{"formula": "galena (lead sulfide)", "sg": "Fm3̄m", "xc": "r2SCAN+rVV10 and r2SCAN", "conduction-band Fröhlich electron–phonon coupling constant": 0.586, "polaronic binding energy of a conduction electron [meV]": 16, "electron polaron effective mass [mₑ]": 0.19, "Fröhlich electron-phonon coupling parameter for holes": 0.540, "polaron binding energy E_p (holes) [meV]": 15, "effective mass of the hole polaron [mₑ]": 0.16}
{"formula": "Ga4 O7 Sr1", "sg": "C2/c", "xc": "r²SCAN", "conduction-band Fröhlich electron–phonon coupling constant": 2.23, "polaronic binding energy of a conduction electron [meV]": 117, "electron polaron effective mass [mₑ]": 0.57, "Fröhlich electron-phonon coupling parameter for holes": 8.16, "average longitudinal optical (LO) phonon energy [meV]": 51}
{"formula": "tetragonal lead tellurite", "xc": "r²SCAN", "conduction-band Fröhlich electron–phonon coupling constant": 2.95, "polaronic binding energy of a conduction electron [meV]": 105, "electron polaron effective mass [mₑ]": 1.3, "Fröhlich electron-phonon coupling parameter for holes": 4.91, "polaron binding energy E_p (holes) [meV]": 181, "average longitudinal optical (LO) phonon energy [meV]": 34}
{"formula": "K2NaInAs2", "sg": "Ibam", "xc": "r2SCAN+rVV10 and r2SCAN", "conduction-band Fröhlich electron–phonon coupling constant": 0.655, "polaronic binding energy of a conduction electron [meV]": 14, "electron polaron effective mass [mₑ]": 0.17, "average longitudinal optical (LO) phonon energy [meV]": 21}